Simulation summary

We ran DFT-r2SCAN on AuCrS2 (R-3m) and found that its magnetization μ_0M (r2SCAN) is 0.00 T.